## MnFeNi$_4$Pt$_2$ (P$\bar{4}$m2, no. 115)
PET-OMat-S (machine-learned potential) results
volume of the conventional unit cell: 100.1 Å³
number of atoms in the cell: 8

## SnCdS$_2$ (R$\bar{3}$m, no. 166)
N12 results
unit cell volume (hexagonal axes): 263.2 Å³
number of atoms in the cell: 12